{"formula": "H2ScBr5", "sg": "No. 1", "xc": "HSE06+D3(BJ)", "energy of formation [eV per atom]": -1.22}
{"formula": "barium neodymium zinc sulfide BaNd2ZnS5", "sg": "No. 140", "case": "(102) slab", "xc": "r2SCAN meta-GGA", "remark": "4f levels left out", "surface ionization energy [eV]": 5.19}
{"formula": "farringtonite magnesium orthophosphate", "sg": "No. 14", "case": "hole-type charge carriers", "xc": "r2SCAN with spin–orbit coupling", "remark": "The holes are so heavy that they may hop rather than move in bands, which the calculation assumes", "Seebeck coefficient at 900 K (doping 1e+18 per cm³) [μV/K]": 863, "Seebeck coefficient at 900 K (doping 1e+19 per cm³) [μV/K]": 665, "Seebeck coefficient at 900 K (doping 1e+20 per cm³) [μV/K]": 466, "Seebeck coefficient at 900 K (doping 1e+21 per cm³) [μV/K]": 267}
{"formula": "intermetallic NbRh3In2", "sg": "No. 123", "xc": "r2SCAN meta-GGA", "reflectance (450 nm) [%]": 50, "reflectance (550 nm) [%]": 56, "reflectance (633 nm) [%]": 59, "reflectance (650 nm) [%]": 59}
{"formula": "Ba3InTe2O9", "sg": "P-3m1", "xc": "r2SCAN meta-GGA", "absorption of a small sphere in water (400 to 700 nm) [μm²/μm³]": 11, "absorption of a small sphere in water (700 to 1350 nm) [μm²/μm³]": 5.8}
{"formula": "Cs2KZrOF5", "sg": "I4mm", "xc": "r2SCAN meta-GGA", "energy of formation [eV per atom]": -3.39}
{"formula": "francium palladium carbide Fr2PdC2", "sg": "No. 164", "xc": "r2SCAN meta-GGA", "field gradient Vzz (Fr) [×10²¹ V/m²]": 26.5, "field gradient's asymmetry (Fr)": 0.00, "field gradient Vzz (C) [×10²¹ V/m²]": -5.03, "field gradient's asymmetry (C)": 0.00}
{"formula": "CuGeSiP3", "sg": "Cm", "xc": "DFT (PBEsol)", "energy of formation [eV per atom]": -0.17}